Simulation summary

We ran r²SCAN+rVV10 on a Ca4MgSe5(10-14) slab in #166 (terminated by Se (out of CaSe), with Ca (out of CaSe), Se (out of CaSe), Ca (out of CaSe) and MgSe beneath) and found that its filled surface states above valence top is 1.24 eV and its tensile surface stress averaged over directions is -0.1 N/m.